Simulation summary

Q: What does HSE06+D3 give for a sheet of Hf2ZrS2Se4 in C2/m (1 layer)?
A: The cleavage energy E_cl is 0.2 J/m2.

Q: What does r²SCAN+rVV10 give for C₂₁H₂₄O₈S₂ in P1?
A: The average Bader volume of C is 9.7 Å³, the average Bader volume of H is 6.7 Å³, the average Bader volume of O is 16.9 Å³ and the average Bader volume of S is 6.3 Å³.

Q: What does r²SCAN give for Y₂TiZnAs₂O₂ in P4̄m2?
A: The occupation n_4s per As atom is 1.6, the normalized first moment of the occupied As 4s projected density of states about E_F is -11.98 eV, the occupation n_4p per As atom is 4.1, the normalized first moment of the occupied As 4p projected density of states about E_F is -3.75 eV, the occupation n_2p per O atom is 4.9 and the normalized first moment of the occupied O 2p projected density of states about E_F is -5.09 eV.

Q: What does r²SCAN give for BaLaCuS₂Se in Cmcm?
A: The direction-averaged hole mass m_h (harmonic mean) is 0.790 m_0.